Al3Sc2CuO8 (P1, no. 1) / MACE-MPA-0 (machine-learned potential) (remark: doubtful) / conventional cell volume 153.0 Å³ / number of formula units Z 1
MgSnTeO6 (P312) / r²SCAN / volume of the unit cell (9 atoms) 99.18 Å³
SrMn4F12 (Im-3m) / r2SCAN+U / unit cell volume (34 atoms) 512.4 Å³ / volume per atom 15.07 Å³
Ir3Ni3B5 (Cmcm, no. 63) / r²SCAN / unit-cell volume (44 atoms) 421.5 Å³
SnMn2Li2O6 (Cmce, no. 64) / PBE+U / conventional cell volume (Z = 4) 514.4 Å³ / volume per atom 11.69 Å³
Li2MoO6Te (P2_1/c, no. 14) / rVV10 / volume of the unit cell 497.6 Å³ / number of atoms in the cell 40
MgTiS3 (P4mm) / rev-vdW-DF2 / unit-cell volume 122.3 Å³ / number of formula units Z 1 / volume per atom 24.46 Å³
AlPdCuZr (F-43m, no. 216) / LDA / unit-cell volume (Z = 4) 242.0 Å³ / volume per atom 15.12 Å³
Ir6CrMn (P-6m2, no. 187) / r2SCAN+rVV10 / volume of the conventional unit cell 109.0 Å³ / number of formula units Z 1
W2SeTe3 (C2/m, no. 12) / rev-vdW-DF2 / cell volume 584.7 Å³ / number of formula units Z 4
Sn2SeTe (Pmmn, no. 59) / GGA-PBEsol / unit cell volume 229.4 Å³ / number of formula units Z 2
cubic perovskite potassium metatantalate / LDA / unit-cell volume 61.53 Å³ / number of atoms in the cell 5
TiGe2N4 (R3m, no. 160) / PET-MAD-S 1.6 (machine-learned potential) / unit cell volume (hexagonal axes) 431.0 Å³ / number of atoms in the cell 42 / volume per atom 10.26 Å³
NbW2Si6 (Fmmm) / PET-OMAD-S (machine-learned potential) / unit cell volume 493.4 Å³ / number of atoms in the cell 36 / volume per atom 13.70 Å³
Mg2SiGeSe6 (R3, no. 146) / HSE / cell volume V (hexagonal axes, 30 atoms) 650.8 Å³
InNiAu (F-43m, no. 216) / GGA-PBEsol / cell volume V 226.7 Å³ / number of atoms in the cell 12